Simulation summary

1. mercury bromide (HgBr) (space group I4/mmm): r²SCAN+D3(BJ) volume of the unit cell 243.2 Å³, number of atoms in the cell 8, volume per atom 30.40 Å³
2. ZrRu3C (space group Pm-3m): r²SCAN volume of the unit cell 67.55 Å³, number of atoms in the cell 5, volume per atom 13.51 Å³
3. beryllium lithium chloride (BeLi2Cl4) (space group I-42m): r²SCAN volume of the unit cell (14 atoms) 303.4 Å³
4. lanthanum osmium boride (LaOs2B2) (space group Fddd): r²SCAN volume of the unit cell 615.3 Å³, number of formula units Z 8, volume per atom 15.38 Å³
5. HfPt8Cu2 intermetallic (space group C2/m): r²SCAN volume of the unit cell 331.5 Å³, number of atoms in the cell 22
6. rhombohedral GeTe: SCAN volume of the unit cell (hexagonal axes, 6 atoms) 159.4 Å³, volume per atom 26.56 Å³
7. rubidium copper tantalum telluride (Rb2CuTaTe4) (space group Fddd): r²SCAN+rVV10 volume of the unit cell 2309 Å³, number of formula units Z 8
8. AlBP2 (space group I-42d): r²SCAN volume of the unit cell 251.2 Å³, number of formula units Z 4
9. Hf2Nb2Al3 (space group P6/mmm): BLYP volume of the unit cell (Z = 1) 131.2 Å³
10. Ni6PtPdCo2Fe6 (space group Fmm2): PET-OMat-S (machine-learned potential) volume of the unit cell (64 atoms) 755.4 Å³
11. tungsten germanide (W3Ge4) (space group I4/mmm): r²SCAN volume of the unit cell 211.6 Å³, number of atoms in the cell 14
12. Al3N2As (space group P3m1): LDA volume of the unit cell 79.80 Å³, number of atoms in the cell 6, volume per atom 13.30 Å³